Rb2TeOF4 (space group Cmcm) / r2SCAN meta-GGA / electron DOS mass m$_{de}$: 2.8 m_0 / CB effective density of states at room temperature: 1.2e+20 cm⁻³ / CB1–CB2 separation: 0.21 eV / effective mass of holes: 25 m_0 / effective hole mass for density of states calculations: 33 m_0 / valence-band effective DOS at room temperature: 4.7e+21 cm⁻³
Rb3Y2NpTe6 (space group C2/m) / r2SCAN+rVV10 / energy above the convex hull: 2 meV/atom / cohesive energy (E$_{coh}$): 4.18 eV per atom / crystallographic density D$_x$: 5.31 g/cm^3 / energy of formation including the spin-orbit interaction: -1.556 eV per atom
orthorhombic NaMnSeS (space group Pmmn) / r2SCAN meta-GGA / formation energy from the elements: -1.1 eV per atom
4H SiC (11-20) grown on P3$_2$21 SiO$_2$ (10-10) / r2SCAN+rVV10 with HSE06 band edges / valence band offset of the film with respect to the substrate: 2.80 eV / conduction band offset of the film with respect to the substrate: -1.92 eV
tetragonal K$_3$MoO$_5$ (space group I4/m) / r2SCAN+rVV10 / total magnetic moment per atom: 0.0 μ_B/atom
KS3 (space group P21/c) / HSE06 hybrid DFT / high-frequency dielectric constant ε$_∞$: 3.87 / refraction index: 1.97 / n$_{max}$ − n$_{min}$: 0.240 / reflectance R (hν < E$_g$): 0.106 / α$_{el}$: 12.4 Å³ per formula unit
cubic Mg$_2$NiRh (space group Fm-3m) / r2SCAN meta-GGA / bare Drude plasma energy: 5.57 eV / energy of the lowest-lying plasmon: 15.09 eV / Q$_{LSP}$ (−ε′/ε″) at 633 nm: 0.54 / solar absorptance at zero transmittance: 36 % / luminous transmittance of a 10 nm thick film: 29 % / average interband ε₂ between 800 and 2500 nm: 27
monoclinic Tl$_3$Tb$_2$YS$_6$ (space group C2/m) / r2SCAN+rVV10 (remark: 4f levels left out) / energy above the convex hull: 0.0 meV/atom / crystallographic density D$_x$: 6.49 g/cm^3 / energy of formation including the spin-orbit interaction: -1.701 eV per atom
cubic Ti$_4$C$_3$N (110) (space group Pm-3m), outermost layer half a layer of Ti$_2$C$_2$, subsurface Ti$_2$CN / r2SCAN meta-GGA / shift of the outer Ti atoms toward the vacuum, relative to the slab midplane: -0.24 angstrom / shift of the outer C atoms toward the vacuum, relative to the slab midplane: -0.12 angstrom
F-43m ZnSe (110) with an I-42d AgGaSe$_2$ (101) overlayer / r2SCAN+rVV10 / interface separation energy: 0.562 J/m² / shortest distance across the interface: 2.45 angstrom / interface dipole: -0.138 eV
rhombohedral SrPtZnAl (space group R3m) / r2SCAN meta-GGA / resistivity–mean free path product along the worst axis: 44.1 ×10⁻¹⁶ Ω m²
PbSnS2 (space group Pmc21) / r2SCAN+rVV10 / total magnetic moment per atom: 0.0 μ_B/atom
a-Zr$_{33.33}$O$_{66.67}$, Yb substitutional on Zr (Yb$_{Zr}$), mean across sites / HSE06 hybrid DFT (remark: this method failed its lab check; a learned potential made the glass) / acceptor ionization energy (0/-): 0.94 eV / (0/-) charge transition level below the CBM: 4.27 eV / (-/2-) charge transition level above the VBM: 4.73 eV / (-/2-) charge transition level below the CBM: 0.48 eV
tetragonal Zr$_2$GeAsTe$_2$ (space group P-4m2) / r2SCAN+rVV10 / N(E$_F$) including spin-orbit coupling: 0.25 per eV per atom
V0.5W0.5B (space group Cmcm), random alloy / r2SCAN meta-GGA / formation energy from the elements: -0.7 eV per atom
GaAs (space group P42/mnm), at 600 K / r2SCAN+rVV10 / phonon frequency at which cumulative κ$_{lat}$ reaches 50% of the total: 56 cm-1 / phonon frequency at which cumulative κ$_{lat}$ reaches 90% of the total: 121 cm-1
monoclinic C$_8$H$_{16}$N$_2$O$_2$S$_2$ (space group P2$_1$/c) / r2SCAN+rVV10 / energy above the convex hull: 139 meV/atom / cohesive energy (E$_{coh}$): 4.27 eV per atom / crystallographic density D$_x$: 1.38 g/cm^3
tetragonal Fe$_5$SiB$_2$ (101) (space group I4/mcm), outermost layer Fe, subsurface Si / r2SCAN meta-GGA / WF: 4.4 eV
monoclinic LaMg$_9$Rh$_3$ (space group C2/m) / r2SCAN meta-GGA / volume-specific absorption cross-section σ$_{abs}$/V of a small sphere in H₂O (400–700 nm): 21 μm²/μm³ / volume-specific absorption cross-section σ$_{abs}$/V of a small sphere in H₂O (700–1350 nm): 4.9 μm²/μm³
orthorhombic Co$_7$Ag (space group Fmm2), +2% (001) biaxial strain / EAM (force field) / elastic strain energy: 6.769 meV/atom / average of the two in-plane principal stresses (tension taken as positive): 4.407 GPa
monoclinic VWSb$_4$ (space group Cm) / r2SCAN+SOC / V/N: 21 Å^3/atom
trigonal WMo$_2$S$_2$Se$_4$ (space group P3m1) / PBEsol+DMFT / largest local d moment surviving at long times in the paramagnet: 0.006 Bohr magnetons / largest instantaneous d-shell magnetic moment: 1.751 Bohr magnetons
monoclinic Ba$_2$Ta$_2$O$_7$ (space group C2/m) / r2SCAN meta-GGA / energy separation between the two highest valence bands: 0.00 eV
monoclinic PdGeS$_3$ (space group C2/m), 600 K / r2SCAN+rVV10 / 50% thermal conductivity accumulation frequency at 100 nm grain size: 79 cm-1 / 90% thermal conductivity accumulation frequency at 100 nm grain size: 154 cm-1